Simulation summary

Q: What does r²SCAN give for BaO6 [C2/c, No. 15]?
A: The heat capacity at 50 K and constant volume is 54.6 J/(mol K), the heat capacity at 100 K and constant volume is 101.5 J/(mol K), the heat capacity at 200 K and constant volume is 133.0 J/(mol K), the heat capacity at 298 K and constant volume is 143.5 J/(mol K), the heat capacity at 600 K and constant volume is 159.6 J/(mol K) and the heat capacity at 1000 K and constant volume is 168.0 J/(mol K).

Q: What does r²SCAN give for Bi2Sr2O2Se3 [C2/m, No. 12]?
A: The heat capacity at 50 K and constant volume is 92.7 J/(mol K), the heat capacity at 100 K and constant volume is 152.1 J/(mol K), the heat capacity at 200 K and constant volume is 193.5 J/(mol K), the heat capacity at 298 K and constant volume is 207.9 J/(mol K), the heat capacity at 600 K and constant volume is 219.6 J/(mol K) and the heat capacity at 1000 K and constant volume is 223.2 J/(mol K).

Task: estimate the r²SCAN result for cubic TaC.
Answer: heat capacity at 50 K and constant volume 8.8 J/(mol K), heat capacity at 100 K and constant volume 18.8 J/(mol K), heat capacity at 200 K and constant volume 29.2 J/(mol K), heat capacity at 298 K and constant volume 36.8 J/(mol K), heat capacity at 600 K and constant volume 45.6 J/(mol K) and heat capacity at 1000 K and constant volume 48.2 J/(mol K)
Experiment gives it a heat capacity of 36.4 J/(mol K).

Task: estimate the r²SCAN result for ScNaGe2O6 [C2/c, No. 15].
Answer: heat capacity at 50 K and constant volume 27 J/(mol K), heat capacity at 100 K and constant volume 79 J/(mol K), heat capacity at 200 K and constant volume 148 J/(mol K), heat capacity at 298 K and constant volume 185 J/(mol K), heat capacity at 600 K and constant volume 227 J/(mol K) and heat capacity at 1000 K and constant volume 241 J/(mol K)

Q: What does r²SCAN give for VCaLiO4 [Cmcm, No. 63]?
A: The heat capacity at 50 K and constant volume is 16.1 J/(mol K), the heat capacity at 100 K and constant volume is 52.5 J/(mol K), the heat capacity at 200 K and constant volume is 104.3 J/(mol K), the heat capacity at 298 K and constant volume is 130.2 J/(mol K), the heat capacity at 600 K and constant volume is 159.6 J/(mol K) and the heat capacity at 1000 K and constant volume is 168.7 J/(mol K).

Task: estimate the r2SCAN+rVV10 result for CuC4N2H4Cl2 [C2/m].
Answer: heat capacity at 50 K and constant volume 36 J/(mol K), heat capacity at 100 K and constant volume 79 J/(mol K), heat capacity at 200 K and constant volume 124 J/(mol K), heat capacity at 298 K and constant volume 155 J/(mol K), heat capacity at 600 K and constant volume 224 J/(mol K) and heat capacity at 1000 K and constant volume 268 J/(mol K)

Q: What does r²SCAN give for Ba(IO3)2 [C2/c]?
A: The heat capacity at 50 K and constant volume is 55.8 J/(mol K), the heat capacity at 100 K and constant volume is 103.5 J/(mol K), the heat capacity at 200 K and constant volume is 151.2 J/(mol K), the heat capacity at 298 K and constant volume is 177.3 J/(mol K), the heat capacity at 600 K and constant volume is 207.9 J/(mol K) and the heat capacity at 1000 K and constant volume is 217.8 J/(mol K).
In the lab, it shows a heat capacity of 187.4 J/(mol K) (298 K).

Q: What does r2SCAN+U+rVV10 give for MgNi3F8 [R-3m]?
A: The heat capacity at 50 K and constant volume is 31 J/(mol K), the heat capacity at 100 K and constant volume is 94 J/(mol K), the heat capacity at 200 K and constant volume is 200 J/(mol K), the heat capacity at 298 K and constant volume is 246 J/(mol K), the heat capacity at 600 K and constant volume is 284 J/(mol K) and the heat capacity at 1000 K and constant volume is 294 J/(mol K).

Task: estimate the r²SCAN result for Sr7H12Cl2 [P-6, No. 174].
Answer: heat capacity at 50 K and constant volume 92 J/(mol K), heat capacity at 100 K and constant volume 174 J/(mol K), heat capacity at 200 K and constant volume 244 J/(mol K), heat capacity at 298 K and constant volume 313 J/(mol K), heat capacity at 600 K and constant volume 439 J/(mol K) and heat capacity at 1000 K and constant volume 489 J/(mol K)

Task: estimate the r²SCAN result for ZrPdF6 [P-31c, No. 163].
Answer: heat capacity at 50 K and constant volume 41.6 J/(mol K), heat capacity at 100 K and constant volume 92.0 J/(mol K), heat capacity at 200 K and constant volume 147.2 J/(mol K), heat capacity at 298 K and constant volume 170.4 J/(mol K), heat capacity at 600 K and constant volume 191.2 J/(mol K) and heat capacity at 1000 K and constant volume 196.0 J/(mol K)

Q: What does r²SCAN give for Al2Rb2Si3O10 [Fdd2, No. 43]?
A: The heat capacity at 50 K and constant volume is 70 J/(mol K), the heat capacity at 100 K and constant volume is 129 J/(mol K), the heat capacity at 200 K and constant volume is 218 J/(mol K), the heat capacity at 298 K and constant volume is 279 J/(mol K), the heat capacity at 600 K and constant volume is 367 J/(mol K) and the heat capacity at 1000 K and constant volume is 401 J/(mol K).

Q: What does r²SCAN give for KHoP4O12 [C2/c]?
A: The heat capacity at 50 K and constant volume is 54 J/(mol K), the heat capacity at 100 K and constant volume is 126 J/(mol K), the heat capacity at 200 K and constant volume is 225 J/(mol K), the heat capacity at 298 K and constant volume is 288 J/(mol K), the heat capacity at 600 K and constant volume is 382 J/(mol K) and the heat capacity at 1000 K and constant volume is 421 J/(mol K).

Task: estimate the r2SCAN+rVV10 result for ZnNa2Ge2Se6 [I4/mcm, No. 140].
Answer: heat capacity at 50 K and constant volume 109 J/(mol K), heat capacity at 100 K and constant volume 190 J/(mol K), heat capacity at 200 K and constant volume 245 J/(mol K), heat capacity at 298 K and constant volume 261 J/(mol K), heat capacity at 600 K and constant volume 271 J/(mol K) and heat capacity at 1000 K and constant volume 273 J/(mol K)

Q: What does r²SCAN give for Na2AgAs [Cmcm]?
A: The heat capacity at 50 K and constant volume is 41.6 J/(mol K), the heat capacity at 100 K and constant volume is 74.8 J/(mol K), the heat capacity at 200 K and constant volume is 92.4 J/(mol K), the heat capacity at 298 K and constant volume is 96.4 J/(mol K), the heat capacity at 600 K and constant volume is 98.8 J/(mol K) and the heat capacity at 1000 K and constant volume is 99.6 J/(mol K).

Q: What does r²SCAN give for 4H-SiC [P63mc, No. 186]?
A: The heat capacity at 50 K and constant volume is 0.4 J/(mol K), the heat capacity at 100 K and constant volume is 4.2 J/(mol K), the heat capacity at 200 K and constant volume is 16.0 J/(mol K), the heat capacity at 298 K and constant volume is 26.4 J/(mol K), the heat capacity at 600 K and constant volume is 41.4 J/(mol K) and the heat capacity at 1000 K and constant volume is 46.6 J/(mol K).
As measured, it has a heat capacity of 27.6 J/(mol K) (4H, 298 K).

Task: estimate the r2SCAN+rVV10 result for C8H20Cu3N2O14P4 [P-1, No. 2].
Answer: heat capacity at 50 K and constant volume 87 J/(mol K), heat capacity at 100 K and constant volume 214 J/(mol K), heat capacity at 200 K and constant volume 408 J/(mol K), heat capacity at 298 K and constant volume 546 J/(mol K), heat capacity at 600 K and constant volume 842 J/(mol K) and heat capacity at 1000 K and constant volume 1025 J/(mol K)

Task: estimate the r²SCAN result for CsClO3 [R3m, No. 160].
Answer: heat capacity at 50 K and constant volume 45.0 J/(mol K), heat capacity at 100 K and constant volume 66.0 J/(mol K), heat capacity at 200 K and constant volume 82.0 J/(mol K), heat capacity at 298 K and constant volume 94.0 J/(mol K), heat capacity at 600 K and constant volume 112.5 J/(mol K) and heat capacity at 1000 K and constant volume 120.0 J/(mol K)

Task: estimate the r²SCAN result for melilite-type Be2Nd2SiO7.
Answer: heat capacity at 50 K and constant volume 23 J/(mol K), heat capacity at 100 K and constant volume 68 J/(mol K), heat capacity at 200 K and constant volume 148 J/(mol K), heat capacity at 298 K and constant volume 199 J/(mol K), heat capacity at 600 K and constant volume 264 J/(mol K) and heat capacity at 1000 K and constant volume 286 J/(mol K)

Q: What does r2SCAN+U give for SrMo2O16P4 [P21/c, No. 14]?
A: The heat capacity at 50 K and constant volume is 60 J/(mol K), the heat capacity at 100 K and constant volume is 156 J/(mol K), the heat capacity at 200 K and constant volume is 290 J/(mol K), the heat capacity at 298 K and constant volume is 373 J/(mol K), the heat capacity at 600 K and constant volume is 492 J/(mol K) and the heat capacity at 1000 K and constant volume is 540 J/(mol K).

Q: What does r²SCAN give for Cu6TaVS8 [P-4m2]?
A: The heat capacity at 50 K and constant volume is 94 J/(mol K), the heat capacity at 100 K and constant volume is 203 J/(mol K), the heat capacity at 200 K and constant volume is 317 J/(mol K), the heat capacity at 298 K and constant volume is 357 J/(mol K), the heat capacity at 600 K and constant volume is 387 J/(mol K) and the heat capacity at 1000 K and constant volume is 395 J/(mol K).

Task: estimate the r²SCAN result for TaAlBa2O6 [Fm-3m, No. 225].
Answer: heat capacity at 50 K and constant volume 29 J/(mol K), heat capacity at 100 K and constant volume 81 J/(mol K), heat capacity at 200 K and constant volume 159 J/(mol K), heat capacity at 298 K and constant volume 197 J/(mol K), heat capacity at 600 K and constant volume 234 J/(mol K) and heat capacity at 1000 K and constant volume 243 J/(mol K)

Task: estimate the r²SCAN result for CrSbSe [P213, No. 198].
Answer: heat capacity at 50 K and constant volume 21.3 J/(mol K), heat capacity at 100 K and constant volume 48.0 J/(mol K), heat capacity at 200 K and constant volume 66.0 J/(mol K), heat capacity at 298 K and constant volume 70.5 J/(mol K), heat capacity at 600 K and constant volume 73.8 J/(mol K) and heat capacity at 1000 K and constant volume 74.4 J/(mol K)

Q: What does r²SCAN give for BaCu4TiO(PO4)4 [P4212]?
A: The heat capacity at 50 K and constant volume is 78 J/(mol K), the heat capacity at 100 K and constant volume is 192 J/(mol K), the heat capacity at 200 K and constant volume is 354 J/(mol K), the heat capacity at 298 K and constant volume is 451 J/(mol K), the heat capacity at 600 K and constant volume is 589 J/(mol K) and the heat capacity at 1000 K and constant volume is 640 J/(mol K).

Task: estimate the r2SCAN+rVV10 result for Ca2MgBiSb [Cmc21].
Answer: heat capacity at 50 K and constant volume 50.0 J/(mol K), heat capacity at 100 K and constant volume 89.0 J/(mol K), heat capacity at 200 K and constant volume 113.0 J/(mol K), heat capacity at 298 K and constant volume 119.0 J/(mol K), heat capacity at 600 K and constant volume 123.5 J/(mol K) and heat capacity at 1000 K and constant volume 124.0 J/(mol K)